First-principles data

Compound & Space group & Theory & Result \\
\hline
PtCu5 & P-3m1 & PBEsol & unit cell volume (6 atoms) 73.28 Å³ \\
Cu & Fm-3m & GFN1-xTB (tight binding) & unit cell volume 55.87 Å³; number of atoms in the cell 4; volume per atom 13.97 Å³ \\